First-principles data

EV93 predicts that LiCaAs (space group #194) has a calculated band-gap energy of 1.17 eV.

HSE06 predicts that Mg2CdZnS4 (space group #31) has a formation energy per atom of -1.22 eV atom⁻¹.

HSE06 gives LiPbBiCl6 (space group #163) a calculated band-gap energy of 3.91 eV.

HSE06 predicts that In3AlAs4 (space group P3m1) has a lowest q = 0 optical phonon frequency ν_opt (minus sign if imaginary) of 39.35 cm-1.

r²SCAN+SOC predicts that LiBiSnCl6 (space group #163) has a spin splitting ΔEVB of 0.00 meV, a spin-splitting parameter α of the valence band of 0.00 eV Å, a magnitude of the conduction-band spin splitting of 0.00 meV and a spin-splitting coefficient αCB of 0.00 eV Å.

rVV10 gives the (0001) surface of CoNi2 (space group P-3m1) (18.0 Å film) an electron work function of 5.14 eV.

r2SCAN predicts that Sc2Pd9Cu (space group #123) has a Sc-3d N(EF) per eV per Sc atom of 0.57, a Pd-4d N(EF) per eV per Pd atom of 0.86 and a Cu-3d N(EF) per eV per Cu atom of 0.43.

r2SCAN predicts that AgAu5Ga (space group #123) has an elastic constant C11 of 148 GPa, an elastic constant C12 of 116 GPa, an elastic constant C13 of 119 GPa, an elastic constant C33 of 138 GPa, an elastic constant C44 of 34.8 GPa and an elastic constant C66 of 12.0 GPa.